When KBi2SbO6 in R3 is calculated with DFT-r2SCAN, the energy above the ground-state hull is 80 meV per atom, the cohesive energy is 3.96 eV atom⁻¹, the D_calc is 7.12 g/cc and the formation enthalpy with spin-orbit coupling is -1.354 eV atom⁻¹.